When tetragonal Co<sub>4</sub>FeMn<sub>5</sub> (No. 123) is calculated with r2SCAN+DMFT at 600 K with a fixed double counting, paramagnetic, from the conductivity under 0.5 eV, the plasma energy from the DMFT conductivity integrated up to 0.5 eV is 4.52 eV. When Y2Ir2O7 (Fd-3m) (double counting: following, kelvin: 1000, wavelength: 633) is calculated with r2SCAN+DMFT at 1000 K with no U on the anions, paramagnetic, from the conductivity under 0.5 eV, the plasma energy from the DMFT conductivity integrated up to 0.5 eV is 2.18 eV.